r²SCAN predicts that a (110)-oriented surface of orthorhombic Al3Ni2La (Cmcm) (top layer Al, then La) has a vacuum work function of 3.30 eV. r²SCAN+D3(BJ) gives trigonal Sn3ZrS5Te3 (P3m1) (under an applied pressure of 1.5 GPa) a lattice parameter along the a axis of 3.773 Å, a c-axis lattice parameter of 24.44 Å, a calculated density of 5.458 g/cc, an average distance from each atom to its closest neighbor of 2.663 Å, a shortest Zr–neighbor distance in the first coordination shell of 2.543 Å and a maximum first-shell bond length around zirconium of 2.543 Å. r²SCAN+rVV10 with HSE06 band edges gives monoclinic yttrium oxyorthogermanate (10-1) on a monoclinic gallium oxide (100) substrate a valence-band edge of Y2GeO5 above that of Ga2O3 of 0.122 eV and a conduction-band edge of Y2GeO5 above that of Ga2O3 of 1.82 eV. r²SCAN+rVV10 gives Rb2Li2ZrSe4 (C2/m) a me* along b of 0.25 m_e and an electron effective mass along c of 0.79 m_e. r²SCAN gives orthorhombic ScCuBaS3 (Cmcm) a thermal expansion contribution to the band gap temperature coefficient at 300 K of 0.01 meV/K, a zero-point lattice expansion (ZPLE) contribution to the band gap ZPR of 4 meV and an implicit (lattice dilation) shift of Eg at 300 K from its static-lattice value of 6 meV. r²SCAN gives CaNiIn2 (Cmcm) a formation energy from the elements of -0.44 eV/atom. DD-RSH-CAM gives Rh on the Al site in α-Al2O3 (R-3c) (remark: further charges may be stable) a transition level ε(2-/4-) measured from the VBM of 9.43 eV and a transition level ε(2-/4-) measured down from the CBM of 0.62 eV. r²SCAN+rVV10 gives cubic LaZn(110) on a cubic cadmium fluoride (110) substrate a shortest distance across the interface of 2.36 Å and an interface dipole barrier of -0.757 eV. r²SCAN+rVV10 with HSE06 band edges predicts that an Al vacancy in tetragonal Al2SbAs (P-4m2) (remark: further charges may be stable) has a 0–0 transition energy for electron capture starting from charge state 0 of 0.97 eV, a reorganisation energy λ for electron capture by a centre of charge 0 of 0.26 eV, an average phonon energy ⟨ħω⟩ for electron trapping at a defect of charge 0 of 24 meV, a Huang–Rhys factor (lower bound) for electron capture in the 0 charge state of 10.7, a classical barrier for nonradiative electron capture in the 0 charge state of 0.49 eV and a peak photon energy emitted if electron capture by the 0 charge state is radiative of 0.71 eV. HSE gives monoclinic AuPdTeO6 (C2/c) a calculated bandgap energy of 1.33 eV. HSE gives P on the S site in orthorhombic Ni3Ta2S8 (Pbam) (on the 4g position, fractional coordinates 0.01, 0.85, 0) a transition level ε(0/-) measured from the VBM of 0.36 eV and a transition level ε(0/-) measured down from the CBM of 0.73 eV. GGA-PBEsol predicts that cubic Al2NiMo (Fm-3m) ((001) biaxial strain, ε = +1%) has a lowest q = 0 optical phonon frequency ν_opt (minus sign if imaginary) of 177.2 1/cm, a phonon contribution to the basal-plane electrical resistivity at 300 K of 30.29 μΩ-cm, a phonon contribution to the c-axis resistivity at 300 K of 34.51 μΩ-cm, a λep of 0.866 and a conduction-electron mean free path at 300 K of 2.504 nm. r²SCAN+rVV10 predicts that P63/mmc Nd(0001) on I41/a CaZnF4(112) (remark: this method failed a lab check: work of separation) has an ideal work of separation (W_sep) of 1.76 J/m^2. r²SCAN predicts that cubic GaTl2LiF6 (Fm-3m) has a DOS effective mass md* of the conduction band of 1.2 m_e, a NC (300 K) of 3.3e+19 cm⁻³, an energy separation to the next conduction band of 1.23 eV, an effective mass of holes of 2.0 m_e, a mdh* of 10 m_e and an effective valence band density of states (300 K) of 8e+20 cm⁻³. r²SCAN+rVV10 predicts that Ba2Ag2AsP (P-6m2) has a magnitude of the As quadrupole coupling constant of 72.3 MHz, a maximum arsenic nuclear quadrupole resonance (NQR) frequency of 36.2 MHz, a principal component of the electric field gradient at the phosphorus site of -5.00 ×10²¹ V/m² and a P quadrupolar asymmetry parameter ηQ of 0.00. r²SCAN with HSE06 band edges gives Co on the Nd site in tetragonal Bi2NdO4I (P4/mmm) (remark: further charges may be stable) a non-4f unpaired-electron count for net charge +1 of 3, a non-4f unpaired-electron count for net charge 0 of 4 and a non-4f unpaired-electron count for net charge -1 of 3. r²SCAN predicts that Fe4P amorphous alloy (remark: a learned potential made the glass) has a mass density (ρ) of 7.114 g/cc, a mean number of nearest neighbours of 12.2, a bond length (mean) of 2.570 Å and a formation energy E_f of -0.102 eV/atom. r²SCAN gives tetragonal InNi2Ti2 (P4/mbm) a real part of the dielectric function at 633 nm of -2.5 and an ε2 at 633 nm of 29. HSE06+SOC gives electron carriers in monoclinic TaRhCa2O6 (P2_1/c) a S (300 K, doping 1e+18 cm⁻³) of -578 μV K⁻¹, a S (300 K, doping 1e+19 cm⁻³) of -387 μV K⁻¹, a S (300 K, doping 1e+20 cm⁻³) of -224 μV K⁻¹ and a S (300 K, doping 1e+21 cm⁻³) of -74 μV K⁻¹. HSE gives a (0001)-oriented slab of Ni2Fe7 (~7 Å thick ({111} of the parent cubic lattice), outermost Fe replaced by Co) a calculated bandgap energy of 0.00 eV. r²SCAN+SOC predicts that holes in BaLaCuS3 (Pnma) (remark: The undoped crystal's own electrons and holes change the coefficient by 10 μV/K or more up to 10¹⁸ per cm³ at 900 K, and the second set's often at heavier doping and lower temperature too. Those values hang on the gap, and on giving electrons and holes the same relaxation time. r2SCAN usually makes a gap too narrow) has a S (900 K, doping 1e+18 cm⁻³) of 727 μV K⁻¹, a S (900 K, doping 1e+19 cm⁻³) of 602 μV K⁻¹, a S (900 K, doping 1e+20 cm⁻³) of 406 μV K⁻¹ and a S (900 K, doping 1e+21 cm⁻³) of 217 μV K⁻¹. a dielectric-dependent hybrid+SOC gives LaScO3/BiScO3 on LaScO3(001) (remark: this method failed a lab check: barrier for electrons) a conduction-band edge of BiScO3 above that of LaScO3 of -1.826 eV. r²SCAN predicts that Ta3Nb3Ir2 (Pmm2) has an imaginary part of the dielectric constant due to interband transitions at 0.5 eV of 78, an imaginary part of the dielectric constant due to interband transitions at 0.75 eV of 68, an imaginary part of the dielectric constant due to interband transitions at 1 eV of 60, an imaginary part of the dielectric constant due to interband transitions at 1.25 eV of 41, an imaginary part of the dielectric constant due to interband transitions at 1.5 eV of 42 and an imaginary part of the dielectric constant due to interband transitions at 2 eV of 38. r²SCAN+rVV10 predicts that Fm-3m ScSb(100) on P63/mmc BN(0001) has a shortest distance across the interface of 3.81 Å and an interface dipole barrier of 0.33 eV.